Simulation summary

r2SCAN predicts that Os₄Si₁₂Y₃ (Cmce) has a volume of the conventional unit cell (Z = 4) of 1224 Å³. r2SCAN+rVV10 gives BrSb₂Te (R3̄m) a volume of the conventional unit cell (hexagonal axes) of 810.5 Å³ and a number of atoms in the cell of 24. r2SCAN gives NaHfRuH6 (I-4) a volume of the conventional unit cell of 149.6 Å³ and a number of formula units Z of 2. PBEsol gives FeGa (Cmcm) (remark: not the ground state) a volume of the conventional unit cell of 99.67 Å³ and a number of atoms in the cell of 8. rev-vdW-DF2 gives AsCl₄Hg₆P₃ (P1) a volume of the conventional unit cell of 385.4 Å³, a number of atoms in the cell of 14 and a volume per atom of 27.53 Å³. SCAN+rVV10 gives ordered GaP₀.₅As₀.₅ (R3̄m) a volume of the conventional unit cell (hexagonal axes, 24 atoms) of 515.9 Å³. PBE+U gives F₇Na₂NiV (Imma) a volume of the conventional unit cell of 579.5 Å³ and a number of formula units Z of 4. HSE06+D3 predicts that AlLuTe₃ (C2/m) has a volume of the conventional unit cell of 626.6 Å³ and a number of formula units Z of 4. r2SCAN+rVV10 predicts that BrClRb (I4/mmm) has a volume of the conventional unit cell of 424.0 Å³ and a number of formula units Z of 4. r2SCAN gives MgZn5Se2Te4 (P3m1) a volume of the conventional unit cell (12 atoms) of 328.4 Å³ and a volume per atom of 27.36 Å³. MS-B86bl predicts that AlGaTi₂ (Fm3̄m) has a volume of the conventional unit cell of 254.7 Å³, a number of formula units Z of 4 and a volume per atom of 15.92 Å³. HSE12s predicts that AuCaHg₃ (I4mm) has a volume of the conventional unit cell of 251.3 Å³ and a number of atoms in the cell of 10. LDA predicts that Hf₂O₈WZr (P4̄m2) has a volume of the conventional unit cell of 123.3 Å³ and a number of atoms in the cell of 12. r2SCAN+rVV10 predicts that As₄GeLiSi₃ (Pbam) has a volume of the conventional unit cell (Z = 4) of 818.6 Å³. MACE-MPA-0 (machine-learned potential) gives CuP₂Ti (P4/nmm) a volume of the conventional unit cell (Z = 2) of 104.9 Å³. PBEsol predicts that Fe₂GaPd₈ (C2/m) has a volume of the conventional unit cell (22 atoms) of 309.5 Å³. RPBE gives Co₂GeNi (Fm3̄m) a volume of the conventional unit cell (16 atoms) of 188.4 Å³. PBEsol gives Y3Sn3Ge (Cmcm) a volume of the conventional unit cell of 705.8 Å³ and a number of atoms in the cell of 28. PBEsol gives Ba2SrSb2 (P-3m1) a volume of the conventional unit cell (5 atoms) of 204.8 Å³. r2SCAN predicts that InKSn₂ (P2₁2₁2₁) has a volume of the conventional unit cell (16 atoms) of 514.6 Å³ and a volume per atom of 32.16 Å³. PBEsol predicts that Au₂RhSc (I4̄m2) has a volume of the conventional unit cell (8 atoms) of 130.7 Å³ and a volume per atom of 16.34 Å³. PET-OMat-S (machine-learned potential) predicts that BaSn₂SrTe₄ (P2/m) has a volume of the conventional unit cell of 299.3 Å³ and a number of atoms in the cell of 8. PBEsol gives BaNbO₆SrZr (F4̄3m) a volume of the conventional unit cell of 551.4 Å³ and a number of formula units Z of 4. HSE06 predicts that chalcopyrite MgSiN2 (I-42d) has a volume of the conventional unit cell of 168.5 Å³ and a number of atoms in the cell of 16.